Calculated properties

Calculations on a neutral B vacancy (V_B) (site 2 of 2) in GaB₄P₅ (No. 44) (vs. pure elements, 30 atoms/cell) with PBEsol yield a formation energy of 3.46 eV.

With LDA, we obtain for a neutral Al vacancy (V_Al) in SrAl₂As₂ (No. 194) (vs. pure elements, 40 atoms/cell) (remark: doubtful: it includes the strain energy of another functional's geometry) a formation energy of 2.87 eV.

With r²SCAN+rVV10, we obtain for a neutral Ni-on-Mo antisite defect (Ni_Mo) in double perovskite Ba₂MoNiO₆ (vs. pure elements, 40 atoms/cell) (remark: not the ground state) a formation energy of 8.66 eV.

Calculations on a neutral N vacancy (Vac_N) (site 2 of 4) in Ti₃V₂CN₄ (No. 107) (vs. pure elements, 50 atoms/cell) with PBEsol yield a formation energy of 2.47 eV.

With r2SCAN, we obtain for a neutral Ti vacancy in Ti3O (P-31c) (Ti-rich) a formation energy of 2.98 eV.

With r2SCAN, we obtain for a neutral Ag vacancy (V_Ag) in Hf₂Pd₃Ag (No. 99) (vs. pure elements, 24 atoms/cell) a formation energy of 1.60 eV.

With optB88-vdW, we obtain for a neutral P vacancy in rock-salt ScP (Fm-3m) (32-atom cell, P-rich) (remark: doubtful: it includes the strain energy of another functional's geometry) a formation energy of 3.22 eV.

With HSE06, we obtain for a neutral B interstitial in Sc2ZrGa9 (P4/mmm) (48-atom cell, from the pure elements) (remark: doubtful: it includes the strain energy of another functional's geometry) a formation energy of 2.05 eV.

Calculations on a neutral Si-on-Ni antisite defect (Si_Ni) in Hf₂NiSi₃ (No. 69) (vs. pure elements, 36 atoms/cell) with r2SCAN yield a formation energy of 3.42 eV.

With PET-OMat-S (machine-learned potential), we obtain for a neutral Mo vacancy (site 1 of 3) in TaMo3S7Te (P3m1) (36-atom cell, from the pure elements) (remark: doubtful: it includes the strain energy of another functional's geometry) a formation energy of 3.66 eV.

Calculations on a neutral Sc vacancy (V_Sc) (site 2 of 2) in YScO₃ (No. 146) (vs. pure elements, 30 atoms/cell) with r²SCAN+D3(BJ)-ATM yield a formation energy of 13.59 eV.

Calculations on a neutral Cu vacancy in La4Cu4O4SSe3 (P4mm) (32-atom cell, from the pure elements) with HSE06 (remark: doubtful: it includes the strain energy of another functional's geometry) yield a formation energy of 1.00 eV.

With r2SCAN, we obtain for a neutral O vacancy in BiNb2O6 (C2/m) (O-rich) a formation energy of 2.81 eV.

With r2SCAN, we obtain for a neutral Ca vacancy in CaMg2Au2 (P4/mmm) (30-atom cell, from the pure elements) a formation energy of 3.05 eV.

Calculations on a neutral N interstitial in Mg7In (C2/m) (32-atom cell, Mg-rich) with MACE-MPA-0 (machine-learned potential) yield a formation energy of -0.69 eV.

Calculations on a neutral Ta-on-Ti antisite (site 3 of 3) in Ti3Ta4SiC4 (P3m1) (48-atom cell, from the pure elements) with PET-MAD-S 1.6 (machine-learned potential) yield a formation energy of 0.61 eV.

With PBEsol, we obtain for a neutral Ta-on-Nb antisite defect (Ta_Nb) (site 3 of 4) in ordered Ta₀.₁₂₅Nb₀.₈₇₅P (No. 35) (vs. pure elements, 32 atoms/cell) a formation energy of 0.15 eV.

Calculations on a neutral H interstitial defect (Hᵢ) in Ba₂Sr₃Ga₅Sn (No. 187) (vs. pure elements, 33 atoms/cell) with r2SCAN yield a formation energy of 0.02 eV.

With rSCAN, we obtain for a neutral Ge-on-Mg antisite defect (Ge_Mg) in cubic Mg₂Ge (24-atom simulation cell, Ge-rich chemical potentials) a formation energy of 1.13 eV.

With PBEsol, we obtain for a neutral N interstitial in Ti6VSb2 (P-62m) (27-atom cell, from the pure elements) a formation energy of -2.96 eV.

With r2SCAN, we obtain for a neutral Se-on-Te antisite defect (Se_Te) (site 1 of 2) in Pb₆SSe₃Te₂ (No. 99) (vs. pure elements, 24 atoms/cell) a formation energy of -0.40 eV.

With r²SCAN+D3(BJ)-ATM, we obtain for neutral interstitial Cu (Cuᵢ) in LaCu₄AsP₂ (No. 129) (vs. pure elements, 32 atoms/cell) a formation energy of 0.92 eV.

Calculations on a neutral Al vacancy in In7AlAs8 (F-43m) (Al-rich) with r²SCAN+rVV10 (remark: ends as As on Al's site beside a vacancy of As) yield a formation energy of 4.09 eV.

Calculations on a neutral Ge vacancy (V_Ge) (5-fold site) in Ba₂Pt₄NiGe₃ (No. 115) (vs. pure elements, 30 atoms/cell) with LDA (remark: doubtful: it includes the strain energy of another functional's geometry) yield a formation energy of 1.90 eV.

Calculations on a neutral Mg-on-Rh antisite defect (Mg_Rh) in CaMg₄Rh (No. 51) (vs. pure elements, 24 atoms/cell) with r2SCAN (remark: doubtful) yield a formation energy of 2.15 eV.

With r²SCAN+D3(BJ), we obtain for a neutral S vacancy (V_S) (site 6 of 6) in Ag₉BS₆ (No. 1) (vs. pure elements, 32 atoms/cell) a formation energy of 1.30 eV.

Calculations on a neutral Ti-on-Zr antisite defect (Ti_Zr) in ordered Zr₀.₅Ti₀.₅NbN₂ (No. 156) (vs. pure elements, 32 atoms/cell) with HSE06 (remark: doubtful: it includes the strain energy of another functional's geometry) yield a formation energy of 0.10 eV.

With LDA, we obtain for a neutral Li interstitial in Ga4AlP4As (I-4) (30-atom cell, from the pure elements) (remark: doubtful: it includes the strain energy of another functional's geometry) a formation energy of 0.37 eV.

Calculations on a neutral O vacancy (V_O) (site 3 of 4) in ordered Sn₀.₅Si₀.₂₅Ge₀.₂₅O₂ (No. 5) (vs. pure elements, 24 atoms/cell) with WC (remark: doubtful: it includes the strain energy of another functional's geometry) yield a formation energy of 3.24 eV.

With r2SCAN, we obtain for a neutral Cu vacancy in 3R β-CuSCN (R3m) (Cu-rich) a formation energy of 0.50 eV.

With PBEsol, we obtain for a neutral Cu vacancy (next to 1 Au and 11 Cu) in AuCu4 (Immm) (35-atom cell, Cu-rich) a formation energy of 1.27 eV.

Calculations on neutral interstitial Pt (Ptᵢ) in V₂Pt₃Se₅Te₅ (No. 1) (vs. pure elements, 30 atoms/cell) with vdW-DF-C09 (remark: doubtful: it includes the strain energy of another functional's geometry) yield a formation energy of 0.98 eV.